When PtHfMoS6 (P3m1) is calculated with r²SCAN+rVV10, the formation energy per atom is -1.00 eV per atom.
We ran DFT-PBEsol on ordered Sc0.5Al0.5N (P2/m) and found that its formation energy per atom is -1.64 eV per atom.
We ran optB86b-vdW on ZnAt2 (I-42d) (remark: doubtful: it includes the strain energy of another functional's geometry) and found that its formation energy per atom is -0.56 eV per atom.
When Ti3Se4Te2 (P3m1) is calculated with optB88-vdW, the formation energy per atom is -1.02 eV per atom.
We ran r²SCAN+rVV10 on Cs2HgSn3S8 (P212121) and found that its formation energy per atom is -0.75 eV per atom.
When Cd2In2O5 (R3m) is calculated with DFT-PBEsol, the formation energy per atom is -1.32 eV per atom.
We ran r²SCAN+rVV10 on SiP (P63/mmc) and found that its formation energy per atom is -0.17 eV per atom. Measurements on SiP (Cmc21) find a formation enthalpy of -62 kJ/mol (298 K, relative to white phosphorus).
We ran DFT (LDA) on Nb4SnC3 (P63/mmc) (remark: doubtful: it includes the strain energy of another functional's geometry) and found that its formation energy per atom is -0.61 eV per atom.
We ran DFT-r2SCAN on Hf2ZrPd4Si4 (Immm) and found that its formation energy per atom is -0.90 eV per atom.
When Sc2NiCu (P4/mmm) is calculated with DFT-r2SCAN, the formation energy per atom is -0.36 eV per atom.
We ran r²SCAN+rVV10 on CuPd2F11 (Ibam) and found that its formation energy per atom is -1.34 eV per atom.
We ran DFT-r2SCAN on Lu3TaO7 (Cmcm) and found that its formation energy per atom is -3.63 eV per atom.